Calculated properties

lanthanum tristannide (100)/lead metaantimonate (10-12) was studied in r²SCAN+rVV10 with HSE06 band edges (remark: this method failed a lab check: a barrier's change between two metals on one substrate), where its n-type SBH equals 0.179 eV and its p-type SBH equals 3.04 eV.

Within HSE06, Hf on In's site next to interstitial F in InGaZnO4 in P2/m (an ordered alloy) (remark: Hf_In–F_i can rearrange into a lower defect) is found to have a total magnetisation (charge state 0) of 0 μB.

Within PET-OMAD-S (machine-learned potential), In4NAs2Bi in R3m, no. 160 is found to have a frequency of the lowest Γ-point optical mode (negative values denote imaginary frequencies) of 18.81 1/cm.

Within r2SCAN, NaRhGeO4 in P4122, no. 91 is found to have an atomic volume of 11 Å³ per atom.

Within r2SCAN, Ba3W2O9 in R-3c, no. 167 is found to have a rigidity modulus of 25.6 GPa, a modulus of elasticity of 69.2 GPa, a Poisson's ratio σ of 0.35, a density of 7.36 g/cm³, a bulk modulus (K) of 75.7 GPa and an elastic anisotropy index Aᵁ of 4.7.

Within r2SCAN, Ti8MnPd3In4 in P4/mmm, no. 123 is found to have a net magnetization of 0.0 μ_B/atom.

Within r2SCAN, LiCaP in Pnma, no. 62 is found to have an average net Bader charge per Li atom of 0.85 e, an average net Bader charge per Ca atom of 1.40 e and an average net Bader charge per P atom of -2.26 e.

Within r²SCAN+rVV10, Y4PtAsTe2 in P2/m, no. 10 is found to have a computed band gap including spin-orbit coupling of 0.00 eV.

SrFeTeO6 in P-31c, no. 163 was studied in r²SCAN with spin–orbit coupling, where its spin-only saturation magnetization μ₀M_s equals 0.38 T.

MnSbSe4 in P2/m, no. 10 (at a temperature of 600 K) was studied in r²SCAN+rVV10, where its frequency at 50% cumulative lattice thermal conductivity for 100 nm grains equals 60 1/cm and its frequency at 90% cumulative lattice thermal conductivity for 100 nm grains equals 104 1/cm.

W2MoTe6 in C2/m, no. 12 was studied in rev-vdW-DF2, where its formation energy from the elements equals 0.0 eV per atom.

I4/mmm TiGa3(112) on I41/a CaMoO4(001) was studied in r²SCAN+rVV10 (remark: this method failed a lab check: work of separation), where its ideal work of separation equals 1.10 J/m^2.

CuFeBr4 in I-4, no. 82 was studied in r²SCAN+U+rVV10, where its ΔE_hull equals 70 meV/atom and its density equals 4.38 g/cm³.

P42/nmc ZrO2(100) on C2/m SrBi2O4(100) was studied in r²SCAN+rVV10 with HSE06 band edges, where its valence band step from SrBi2O4 to ZrO2 equals -0.664 eV and its conduction band step from SrBi2O4 to ZrO2 equals 1.50 eV.

SrOs2O8 in C2/m, no. 12 was studied in r²SCAN+rVV10, where its ⟨V_Bader⟩(Sr) equals 17.9 Å^3, its ⟨V_Bader⟩(Os) equals 12.4 Å^3 and its ⟨V_Bader⟩(O) equals 16.7 Å^3.

NaW6CCl18 in P1, no. 1 was studied in HSE06, where its computed E_gap equals 1.0 eV.

Within r2SCAN, YNiCuSn2 in I-4m2 is found to have a plasma energy ħω_p of 5.22 eV, a Fermi velocity vF (rms) of 7.35 ×10⁵ m/s, a ρ0 × λ of 13.7 ×10⁻¹⁶ Ω m², a lowest free-carrier plasma energy of 4.68 eV, a largest principal plasma frequency of 6.15 eV and a ρλ product along the best axis of 10.1 ×10⁻¹⁶ Ω m².

Within r²SCAN+rVV10, Sr2CaBiP in P4/mmm, no. 123 is found to have an electron effective mass in the ab plane of 0.059 m_0 and an electron m* (∥ c) of 0.17 m_0.

CaMnP2O7 in P-1, no. 2 was studied in r²SCAN+U, where its normalized volume derivative of the magnetic moment, (V/M)(dM/dV) equals 0.01 and its bulk modulus (K) equals 62.8 GPa.

Ti2ZnN in P63/mmc (+2% biaxial strain in the (0001) plane, other dimensions held) was studied in r2SCAN (remark: without LO-TO splitting), where its top zone-centre optical mode equals 579 1/cm.

The (10-11) surface of Ba5Mn3O12F in P63/m (ending in half a plane of O over Ba, half a plane of O and O, from the bulk band edges) was studied in HSE06, where its surface ionization energy equals 5.5 eV.

glassy Ta2O5-Al2O3-GeO2 (27.6 mol% GeO2 and 20.7 mol% Al2O3, balance Ta2O5) was studied in r²SCAN+rVV10 (remark: a learned potential made the glass), where its average Born effective charge of Al equals 3.22 e, its average Born effective charge of Ge equals 3.78 e, its average Born effective charge of O equals -2.23 e and its average Born effective charge of Ta equals 5.79 e.

Within r2SCAN, ZrTi3N2 in Imma, no. 74 (under 8 GPa) is found to have a frequency of the lowest Γ-point optical mode (negative values denote imaginary frequencies) of 63.23 1/cm.

TlSn2MoF8 in P-1, no. 2 was studied in r²SCAN+U shifted to the HSE06 gap, where its n(589 nm) at 39° from c equals 1.88, its index of refraction at 589 nm along a principal axis tilted 28° from a equals 1.90 and its n(589 nm) at 52° from c equals 2.07.